Calculated properties

cubic LiRhIn₂ in No. 225 | PET-MAD-S 1.6 (machine-learned potential) | unit cell volume 269.3 Å³ | number of formula units Z 4
orthorhombic Hf₃Ti₃NiAl₂ in No. 38 | DFT (PBEsol) | unit cell volume 315.1 Å³ | number of formula units Z 2
hexagonal Ti₄C₂SbP in No. 187 | r²SCAN-L | unit cell volume (Z = 1) 110.2 Å³
hexagonal BaPdO₃ in No. 186 | MACE-MPA-0 (machine-learned potential) | unit cell volume 159.0 Å³ | number of formula units Z 2 | volume per atom 15.90 Å³